Computed values

compound  symmetry  system  functional  remark  result
triclinic C10H14O4Pt  P-1  (001) biaxial strain, ε = -2.4%  HSE06+D3  doubtful  orientationally averaged effective hole mass (harmonic average) 1.870 m0
trigonal KNaCu2Te2  P-3m1  -  PBEsol+D3(BJ)  -  orientationally averaged effective hole mass (harmonic average) 0.159 m0
hexagonal AuRhO2  P63/mmc  -  r2SCAN-L  doubtful  orientationally averaged effective hole mass (harmonic average) 4.384 m0
orthorhombic ZnLi2SiS4  Pmn21  -  MGGAC  doubtful  orientationally averaged effective hole mass (harmonic average) 1.395 m0
Cs3RbN6Cl2  P4  -  DFT-LDA  doubtful  orientationally averaged effective hole mass (harmonic average) 2.163 m0
monoclinic Cu2NiSiO4  P2/m  -  r²SCAN  doubtful  orientationally averaged effective hole mass (harmonic average) 1.003 m0
Cs2K2OCl2  I4/mmm  -  r²SCAN  doubtful  orientationally averaged effective hole mass (harmonic average) 1.716 m0
triclinic C5H6N2O4  P-1  at a pressure of 6 GPa  rVV10  doubtful  orientationally averaged effective hole mass (harmonic average) 4.360 m0
monoclinic C6H8N2O2S  P21/c  -  HSE06+D3(BJ)  doubtful  orientationally averaged effective hole mass (harmonic average) 4.300 m0
triclinic C12H8N2O4  P-1  at a pressure of 1 GPa  DFT-LDA  doubtful  orientationally averaged effective hole mass (harmonic average) 5.110 m0
rhombohedral Ca2OS  R-3m  -  r²SCAN  -  orientationally averaged effective hole mass (harmonic average) 0.634 m0
ZnPb3Se2Te2  R3m  -  r²SCAN  -  orientationally averaged effective hole mass (harmonic average) 0.713 m0
monoclinic Mg4CdZnS6  P2/m  at a pressure of 2 GPa  optB86b-vdW  -  orientationally averaged effective hole mass (harmonic average) 0.754 m0
monoclinic Ag2Al2SSe3  C2  -  GGA-PBEsol  -  orientationally averaged effective hole mass (harmonic average) 0.419 m0; GH 17.44 GPa; E_Hill 46.68 GPa; Voigt-Reuss-Hill Poisson ratio ν_VRH 0.338; longitudinal sound speed in the polycrystalline material 3.836 km/s
orthorhombic Cs2Rb2AuI3  Cmmm  -  r²SCAN  doubtful  orientationally averaged effective hole mass (harmonic average) 2.587 m0
rhombohedral CaZrO3  R-3  -  r2SCAN+D3(BJ)  doubtful  orientationally averaged effective hole mass (harmonic average) 2.491 m0
orthorhombic Cd3SSeTe  Imm2  -  GGA-PBEsol  -  orientationally averaged effective hole mass (harmonic average) 0.148 m0; GH 15.21 GPa; E_Hill 41.46 GPa; Voigt-Reuss-Hill Poisson ratio ν_VRH 0.363; longitudinal sound speed in the polycrystalline material 3.578 km/s
orthorhombic CsRbSn2F6  Amm2  -  HSE  doubtful  orientationally averaged effective hole mass (harmonic average) 0.906 m0
tetragonal MgCd4S3Te2  I-4m2  -  GGA-PBEsol  doubtful  orientationally averaged effective hole mass (harmonic average) 0.289 m0
trigonal HgBe7S5Se3  P3m1  -  WC  -  orientationally averaged effective hole mass (harmonic average) 0.690 m0
orthorhombic CsCuZnSe2  Cmme  -  GGA-PBEsol  -  orientationally averaged effective hole mass (harmonic average) 1.028 m0; GH 11.28 GPa; E_Hill 29.18 GPa; Voigt-Reuss-Hill Poisson ratio ν_VRH 0.293; longitudinal sound speed in the polycrystalline material 2.701 km/s
hexagonal RbLiTe  P-6m2  -  AM05  -  orientationally averaged effective hole mass (harmonic average) 0.803 m0
tetragonal CsRbCd2As2  P4mm  -  GGA-PBEsol  doubtful: the gap is so narrow that the bands may be inverted  orientationally averaged effective hole mass (harmonic average) 0.375 m0
orthorhombic FeC4O4  Ibam  -  rev-vdW-DF2  -  orientationally averaged effective hole mass (harmonic average) 2.425 m0
CaMgZn2Se4  Imm2  -  GLLB-SC  -  orientationally averaged effective hole mass (harmonic average) 0.838 m0
CuReO4  I41cd  -  HSE  doubtful  orientationally averaged effective hole mass (harmonic average) 7.524 m0
BaGeP2  I-42d  -  r²SCAN  -  orientationally averaged effective hole mass (harmonic average) 0.406 m0
trigonal HfSnO4  P-3m1  -  MGGAC  -  orientationally averaged effective hole mass (harmonic average) 3.071 m0
Ba2Ca2P2O  I4/mmm  -  r2SCAN-L  -  orientationally averaged effective hole mass (harmonic average) 0.348 m0
tetragonal Mg2SiGeSb4  I-4  -  r2SCAN+rVV10  -  orientationally averaged effective hole mass (harmonic average) 0.172 m0; energy relative to the composition-weighted average of MgGeSb2 and MgSiSb2 in their I-42d forms -0.429 meV atom⁻¹
tetragonal LiYO2  -  -  r²SCAN  doubtful  orientationally averaged effective hole mass (harmonic average) 0.936 m0
monoclinic Ge2H4O2SSe  Pc  at a pressure of 2 GPa  r2SCAN+D3(BJ)-ATM  -  orientationally averaged effective hole mass (harmonic average) 1.022 m0